Na6Ti2MnF18 (P-3m1); PBE+U (remark: another spin order may be lower); magnetic moment 3.00 μB/formula unit
Rh3In2S2 (R-3m); r2SCAN meta-GGA; magnetic moment 0.00 μB/formula unit
Pb4MnTe5 (R-3m); r2SCAN meta-GGA; magnetic moment 0.00 μB/formula unit
Ca2GdYLi4Pb4 (C2/m); DFT (PBEsol) (remark: another spin order may be lower); magnetic moment 6.97 μB/formula unit
FePbF6 (Fm-3m); MS-PBEl (remark: another spin order may be lower); magnetic moment 4.14 μB/formula unit
Ba2CdHfO5 (Pmma); r2SCAN meta-GGA; magnetic moment 0.00 μB/formula unit
WTi3O8 (Cmmm); r2SCAN meta-GGA (remark: another spin order may be lower); magnetic moment 1.96 μB/formula unit
Lu12Ni5Pd2 (Imm2); r2SCAN meta-GGA; magnetic moment 3.40 μB/formula unit
KLaHgSe3 (R3m); r2SCAN+rVV10; magnetic moment 0.00 μB/formula unit
Mn7NiCr4O16 (C222); r2SCAN meta-GGA (remark: another spin order may be lower); magnetic moment 3.00 μB/formula unit
Zn15SnS16 (I-43m); r2SCANh; magnetic moment 0.00 μB/formula unit
Ba2Co2PaO6 (R-3m); r2SCAN+U; magnetic moment 0.00 μB/formula unit